Ga3 Ti4 W1 (space group I4/mmm) by r2SCAN -> density of states at the Fermi level 0.59 per eV per atom
Co1 Ti1 Zr1 (space group Pnma) by r2SCAN -> shear modulus G 39 GPa, modulus of elasticity 107 GPa
Ga1 Ru2 Sc4 Zn1 (space group R3̄m), (112̄0)-oriented surface, 9.1 Å thin film by r2SCAN -> E_surf 1.5 J/m2
MgMn3TiO8 (space group Cm) by r2SCAN+U -> dNN(Mn–O) 1.87 Å, dNN(Ti–O) 1.89 Å, dNN(Mg–O) 1.97 Å
As1 Bi1 Se2 Te1 (space group R3m) by r2SCAN + SOC (remark: The undoped crystal's own electrons and holes change the coefficient by 10 μV/K or more up to 10¹⁸ per cm³ at 300 K, up to 10¹⁹ at 600 K and up to 10²⁰ at 900 K, and the second set's often at heavier doping and lower temperature too. Those values, of which some even have their sign reversed, hang on the gap, and on giving electrons and holes the same relaxation time. r2SCAN usually makes a gap too narrow. HSE06 gives these bands a gap of 0.24 eV) -> intrinsic thermopower at 300 K -114 uV/K, intrinsic thermopower at 600 K -52 uV/K, intrinsic thermopower at 900 K -35 uV/K
Fe2 N1 P2 Sr2 (space group C2/m) by r2SCAN -> compression modulus 69 GPa
SrZrCu4Al2 (space group P-6m2) by r2SCAN -> Sr 4d partial density of states at the Fermi level per eV per Sr atom 0.49, Zr 4d partial density of states at the Fermi level per eV per Zr atom 0.82, Cu 3d partial density of states at the Fermi level per eV per Cu atom 0.076, Al 3p partial density of states at the Fermi level per eV per Al atom 0.35
melt-quenched amorphous Hf₀.₅₁Zr₀.₄₉OxNy (N/(N+O) = 0.05) by r2SCAN (remark: a learned potential made the glass) -> static dielectric constant 23.128
iridium tetrafluoride (IrF₄) (space group Fdd2), +1% equibiaxial strain in (100) by HSE06 -> calculated band gap 1.8 eV
ordered Hf₀.₅Zr₀.₅RhSb (space group R3m) by r2SCAN (remark: signs depend on the cell's orientation) -> second-order nonlinear coefficient d33 -62.1 pm/V, second-order nonlinear coefficient d22 43.3 pm/V, second-order nonlinear coefficient d31 30.5 pm/V
N2 Ta1 Ti1 (space group P321) by PBEsol -> lowest zone-centre optic mode frequency (negative when imaginary) 149.5 cm-1, ρph(300 K) in the ab plane 39.27 uOhm cm, e-ph resistivity at 300 K (I ∥ c) 38.05 uOhm cm, electron-phonon coupling parameter 0.363, mean free path le of conduction electrons at 300 K 6.222 nm
Ni1 O8 V3 (space group P1) by r2SCAN+U -> compression modulus 149 GPa